First-principles data

At the r²SCAN level, Zn3BeSe4 (space group P-43m) shows a volume of the unit cell (8 atoms) of 170.1 Å³.

At the MACE-MPA-0 (machine-learned potential) level, Sr2NiRu3Ge4 (space group C222) shows a unit cell volume (Z = 2) of 393.6 Å³.

At the WC level, Ag3Sn (space group Imm2) shows a volume of the conventional unit cell of 147.5 Å³, a number of formula units Z of 2 and a volume per atom of 18.43 Å³.

According to SevenNet-0+D3(BJ) (machine-learned potential), CuBS2 (space group I-42d) has a cell volume V (Z = 4) of 219.8 Å³ and a volume per atom of 13.74 Å³.

At the GGA-PBEsol level, YSc3B8 (space group P6/mmm) shows a volume of the unit cell (Z = 1) of 124.3 Å³ and a volume per atom of 10.36 Å³.

According to GGA-PBEsol, SrPdBi2O6 (space group R3) has a unit cell volume (hexagonal axes, 30 atoms) of 443.7 Å³.

At the r²SCAN level, rock-salt HgS shows a cell volume V of 169.2 Å³ and a number of formula units Z of 4.

At the r²SCAN level, rock-salt NpS shows a volume of the unit cell (8 atoms) of 173.7 Å³ and a volume per atom of 21.72 Å³.

At the PET-OMAD-S (machine-learned potential) level, SrCaNBr (space group P2/m) shows a unit-cell volume of 175.6 Å³ and a number of formula units Z of 2.

According to r²SCAN, CuSbSe2 (space group F-43m) has a volume of the conventional unit cell (Z = 16) of 1570 Å³.

According to r²SCAN, Ga3B3P2Sb4 (space group Cm) has a unit-cell volume (24 atoms) of 484.0 Å³.

At the GGA-PBEsol level, Sr2HfSnO6 (space group P4/mmm) shows a conventional cell volume (Z = 1) of 135.8 Å³.

According to SevenNet-l3i5 (machine-learned potential), Zr2CO (space group P4/mmm) has a conventional cell volume (Z = 1) of 49.98 Å³.

According to GGA-PBE, ScInGa2O6 (space group R3) has a unit cell volume (hexagonal axes, Z = 3) of 340.3 Å³.

According to PET-OMAD-S (machine-learned potential), Pb2ZrSnO6 (space group R3m) has a cell volume (hexagonal axes) of 423.3 Å³ and a number of formula units Z of 3.

According to r²SCAN, half-Heusler NbIrSn has a cell volume V of 238.6 Å³, a number of atoms in the cell of 12 and a volume per atom of 19.88 Å³.